- cubic Li₃Ag₄In in Im3̄m: r²SCAN volume of the unit cell (16 atoms) 270.1 Å³, volume per atom 16.88 Å³
- monoclinic ordered InSe₀.₆₂₅S₀.₃₇₅ in Cm: PET-OMat-S+D3(BJ) (machine-learned potential) volume of the unit cell (32 atoms) 906.2 Å³
- C6H7Br4NTi in P21/c: r²SCAN+rVV10 volume of the unit cell 1135 Å³, number of formula units Z 4
- rhombohedral ordered Mg₀.₂₅Zn₀.₇₅O in R3̄m: MACE-MPA-0+D3(BJ) (machine-learned potential) volume of the unit cell (hexagonal axes, 24 atoms) 235.3 Å³
- tetragonal hafnium silicon telluride in P4/nmm: r²SCAN+rVV10 volume of the unit cell 132.9 Å³, number of atoms in the cell 6, volume per atom 22.15 Å³
- hexagonal Hf₂OSe in P6₃/mmc: SevenNet-0 (machine-learned potential) (remark: doubtful: it relaxed to a cell whose proportions differ from the given one's by over 8%) volume of the unit cell 120.6 Å³, number of formula units Z 2, volume per atom 15.07 Å³
- trigonal SnGe₂ in P3̄m1: r²SCAN volume of the unit cell 161.0 Å³, number of formula units Z 2, volume per atom 26.83 Å³
- PtNi3GeSi3 in Pm: PET-OMat-S (machine-learned potential) volume of the unit cell (Z = 1) 106.9 Å³
- orthorhombic Sr₂IrAl in Amm2: r²SCAN volume of the unit cell 234.2 Å³, number of formula units Z 2
- cubic Ba₂ZnTeO₆ in Fm3̄m: r²SCAN+rVV10 volume of the unit cell (Z = 4) 534.4 Å³, volume per atom 13.36 Å³
- Ni2Ga2Al in P-3m1: GAM volume of the unit cell (5 atoms) 70.19 Å³
- triclinic Mg₃Hf₄Zr₂ in P1̄: AM05 volume of the unit cell (Z = 1) 200.2 Å³, volume per atom 22.24 Å³
- monoclinic KAlSe₂ in C2: vdW-DF3-opt1 volume of the unit cell (Z = 4) 517.6 Å³
- trigonal ordered WS₀.₅Se₀.₅Te in P3m1: BEEF-vdW volume of the unit cell 142.8 Å³, number of atoms in the cell 6, volume per atom 23.81 Å³
- Mg2CdI6 in C2/m: HSE06+D3 volume of the unit cell (18 atoms) 650.2 Å³
- Bi2Ge2O7 in C2/m: r²SCAN volume of the unit cell (Z = 2) 324.5 Å³, volume per atom 14.75 Å³
- orthorhombic Cs₂KRbSeS in I2₁2₁2₁: GGA-PBEsol volume of the unit cell 999.0 Å³, number of formula units Z 4
- orthorhombic ordered Ba₂Al₀.₅Ga₁.₅O₅ in Fmm2: r²SCAN volume of the unit cell (72 atoms) 1074 Å³, volume per atom 14.92 Å³
- monoclinic AsPTe₃ in P2/m: PBEsol+D3 volume of the unit cell 261.1 Å³, number of atoms in the cell 10
- Ni6SiSe2 in I4mm: GGA-PBEsol volume of the unit cell 226.4 Å³, number of formula units Z 2, volume per atom 12.58 Å³
- trigonal Cs₂ThF₆ in P3̄: HSE volume of the unit cell (Z = 1) 211.5 Å³
- B2 ZrRu in Pm3̄m: r²SCAN+rVV10 volume of the unit cell 34.32 Å³, number of formula units Z 1
- tetragonal Ba₂AsTaO₆ in P4/mmm: MACE-MPA-0 (machine-learned potential) volume of the unit cell (Z = 1) 146.4 Å³, volume per atom 14.64 Å³
- trigonal BaMg₂Bi₂ in P3̄m1: r²SCAN+rVV10 volume of the unit cell 169.0 Å³, number of formula units Z 1
- cubic ordered Rb₀.₅K₀.₅MgF₃ in Fm3̄m: SevenNet-l3i5 (machine-learned potential) volume of the unit cell (40 atoms) 548.3 Å³
- orthorhombic SnSrHf₂O₆ in Amm2: r²SCAN volume of the unit cell (20 atoms) 280.3 Å³
- cubic VMo₃ in Fm3̄m: PET-OMAD-S (machine-learned potential) volume of the unit cell 235.3 Å³, number of formula units Z 4
- La11Ni4Zn9 in Cmmm: r²SCAN+rVV10 volume of the unit cell (48 atoms) 1128 Å³, volume per atom 23.50 Å³
- orthorhombic Ge₃SnS₂Se₂ in Cmmm: PET-MAD-S 1.6 (machine-learned potential) volume of the unit cell 359.8 Å³, number of formula units Z 2
- orthorhombic YZrPd₂ in Amm2: r²SCAN volume of the unit cell (8 atoms) 164.0 Å³
- Cu3In in Pm-3m: LDA volume of the unit cell (4 atoms) 52.34 Å³
- tetragonal TiIrRuSn in I4̄m2: AM05 volume of the unit cell 122.3 Å³, number of atoms in the cell 8, volume per atom 15.28 Å³